Computed values

We ran DFT (r2SCAN) on Ag6InF12 [R-3, no. 148] and found that its bulk modulus is 67 GPa.
When CoNiAl5 [Cm, no. 8] is calculated with DFT (PBEsol), the bulk modulus is 116 GPa.
We ran DFT (r2SCAN) on ZrPd2Al5 [I4/mmm, no. 139] and found that its bulk modulus is 130 GPa.
We ran DFT (r2SCAN) on Ta5NbMo4 [P4/mmm] and found that its bulk modulus is 225 GPa.